DFT results

CaRh3Si2 in Imma by r²SCAN → free-carrier plasma frequency 4.31 eV, rms Fermi velocity ⟨v_F²⟩^(1/2) 5.79 ×10⁵ m/s, product of electrical resistivity ρ and carrier mean free path λ 16.3 ×10⁻¹⁶ Ω m², min. plasma freq. 2.15 eV, Drude plasma energy (maximum over directions) 6.68 eV, figure of merit ρλ along the optimal transport axis 7.31 ×10⁻¹⁶ Ω m²
SrAu2Ga2 in P4/nmm by r²SCAN → free-carrier plasma frequency 5.25 eV, rms Fermi velocity ⟨v_F²⟩^(1/2) 7.46 ×10⁵ m/s, product of electrical resistivity ρ and carrier mean free path λ 13.7 ×10⁻¹⁶ Ω m², min. plasma freq. 3.83 eV, Drude plasma energy (maximum over directions) 5.83 eV, figure of merit ρλ along the optimal transport axis 10.8 ×10⁻¹⁶ Ω m²
V2Pd4Cu3 in C2/m by r²SCAN → free-carrier plasma frequency 2.34 eV, rms Fermi velocity ⟨v_F²⟩^(1/2) 2.15 ×10⁵ m/s, product of electrical resistivity ρ and carrier mean free path λ 21.4 ×10⁻¹⁶ Ω m², min. plasma freq. 1.71 eV, Drude plasma energy (maximum over directions) 2.73 eV, figure of merit ρλ along the optimal transport axis 16.7 ×10⁻¹⁶ Ω m²
HfNi15Al4 in P4/mmm by r²SCAN → free-carrier plasma frequency 2.91 eV, rms Fermi velocity ⟨v_F²⟩^(1/2) 2.57 ×10⁵ m/s, product of electrical resistivity ρ and carrier mean free path λ 18.5 ×10⁻¹⁶ Ω m², min. plasma freq. 2.02 eV, Drude plasma energy (maximum over directions) 3.27 eV, figure of merit ρλ along the optimal transport axis 14.7 ×10⁻¹⁶ Ω m²
Ca2Rh4PdSb3 in P-4m2 by r²SCAN → free-carrier plasma frequency 3.06 eV, rms Fermi velocity ⟨v_F²⟩^(1/2) 3.32 ×10⁵ m/s, product of electrical resistivity ρ and carrier mean free path λ 19.1 ×10⁻¹⁶ Ω m², min. plasma freq. 2.63 eV, Drude plasma energy (maximum over directions) 3.26 eV, figure of merit ρλ along the optimal transport axis 16.9 ×10⁻¹⁶ Ω m²
Mn3PdP2 in Pmc21 by r²SCAN → free-carrier plasma frequency 1.71 eV, rms Fermi velocity ⟨v_F²⟩^(1/2) 4.05 ×10⁵ m/s, product of electrical resistivity ρ and carrier mean free path λ 69.3 ×10⁻¹⁶ Ω m², min. plasma freq. 0.67 eV, Drude plasma energy (maximum over directions) 2.19 eV, figure of merit ρλ along the optimal transport axis 42.6 ×10⁻¹⁶ Ω m²
Ag3OF in C2/m by r²SCAN → free-carrier plasma frequency 0.60 eV, rms Fermi velocity ⟨v_F²⟩^(1/2) 1.77 ×10⁵ m/s, product of electrical resistivity ρ and carrier mean free path λ 289 ×10⁻¹⁶ Ω m², min. plasma freq. 0.47 eV, Drude plasma energy (maximum over directions) 0.72 eV, figure of merit ρλ along the optimal transport axis 211 ×10⁻¹⁶ Ω m²
SrNi2Cu in R-3m by r²SCAN → free-carrier plasma frequency 4.63 eV, rms Fermi velocity ⟨v_F²⟩^(1/2) 4.54 ×10⁵ m/s, product of electrical resistivity ρ and carrier mean free path λ 12.0 ×10⁻¹⁶ Ω m², min. plasma freq. 2.73 eV, Drude plasma energy (maximum over directions) 5.32 eV, figure of merit ρλ along the optimal transport axis 9.06 ×10⁻¹⁶ Ω m²